1. BeO4Rh2 (Pnma, no. 62): r²SCAN+U κph,a (300 K, r2SCAN+U BTE) 62.33 W/m·K, r2SCAN+U phonon thermal conductivity in the b direction at 300 K from the Boltzmann transport equation 74.62 W/m·K, κL along c at 300 K (r2SCAN+U, phonon BTE) 65.32 W/m·K, maximum directional κL at 300 K from the r2SCAN+U phonon Boltzmann transport equation 74.62 W/m·K, phonon mean free path at 50% cumulative lattice thermal conductivity at 300 K (BTE, r2SCAN+U) 211.5 nm, average κL at 300 K without isotope scattering (r2SCAN+U, phonon BTE) 67.71 W/m·K